Formula; Case; Functional; Migration barrier (in all three dimensions) [eV]
bixbyite Sc2O3; gallium hopping between interstitial positions, 1+ charge state; HSE06; 1.08